1. NiAs-type zirconium monotelluride: DFT (r2SCAN) unit cell volume (Z = 2) 96.44 Å³, volume per atom 24.11 Å³